First-principles data

Task: estimate the r²SCAN result for Ni2GaO4 (Fd-3m, No. 227).
Answer: total magnetic moment 3.00 μB/formula unit

Task: estimate the PBE+U result for europium thiosilicate (Eu2SiS4) (P21/m, No. 11).
Answer: total magnetic moment 14.0 μB/formula unit

Task: estimate the r²SCAN result for Nb3Mn2FeB3 (Cmcm).
Answer: total magnetic moment 0.00 μB/formula unit

Task: estimate the r2SCAN+U result for TaMo2O8 (Cm, No. 8).
Answer: total magnetic moment 0.00 μB/formula unit

Q: What does HISS give for cubic BaFeO3?
A: The total magnetic moment is 4.0 μB/formula unit.

Q: What does r²SCAN give for RaAu2Si2 (I4/mmm, No. 139)?
A: The total magnetic moment is 0.00 μB/formula unit.

Task: estimate the r²SCAN result for Al3O5 (C2/m, No. 12).
Answer: total magnetic moment 0.00 μB/formula unit

Task: estimate the HSE06 result for GaAlP2 (P-4m2).
Answer: total magnetic moment 0.00 μB/formula unit

Task: estimate the r2SCAN+U result for TlAgPuBr6 (P-31c, No. 163).
Answer: total magnetic moment 4.00 μB/formula unit

Task: estimate the r2SCAN+U result for NaNiRuO4 (P-1).
Answer: total magnetic moment 0.00 μB/formula unit

Q: What does LDA give for CaInFeF6 (P312) (remark: another spin order may be lower)?
A: The total magnetic moment is 5.00 μB/formula unit.

Q: What does r2SCAN+D3 give for sodium amide (NaNH2) (C2/c, No. 15)?
A: The total magnetic moment is 0.00 μB/formula unit.

Q: What does HISS give for Sc4ZrTiIn6 (I4/mmm) (remark: another spin order may be lower)?
A: The total magnetic moment is 3.27 μB/formula unit.

Q: What does r²SCAN give for CaZn2Ga (Amm2, No. 38)?
A: The total magnetic moment is 0.00 μB/formula unit.

Q: What does r²SCAN give for epsilon-cobalt monosilicide?
A: The total magnetic moment is 0.00 μB/formula unit.

Q: What does r²SCAN give for Hf4PbO2 (P63/mmc, No. 194)?
A: The total magnetic moment is 0.00 μB/formula unit.

Task: estimate the r²SCAN result for TiMo6S8 (R-3).
Answer: total magnetic moment 0.00 μB/formula unit

Task: estimate the PBE result for lithium barium phosphate (LiBaPO4) (P63, No. 173).
Answer: total magnetic moment 0.00 μB/formula unit

Q: What does r2SCAN+rVV10 give for LiOsWO6 (P42nm)?
A: The total magnetic moment is 0.00 μB/formula unit.

Q: What does r²SCAN give for Mn2FeAs (Pmmm)?
A: The total magnetic moment is 2.31 μB/formula unit.

Task: estimate the r²SCAN result for Cs5Ta2Nb3O10F10 (Cm, No. 8).
Answer: total magnetic moment 0.00 μB/formula unit

Q: What does r²SCAN give for BaTi3Ga5 (Pmm2, No. 25)?
A: The total magnetic moment is 0.00 μB/formula unit.

Task: estimate the HSE06 result for sodium antimonite (NaSbO2) (P21, No. 4).
Answer: total magnetic moment 0.00 μB/formula unit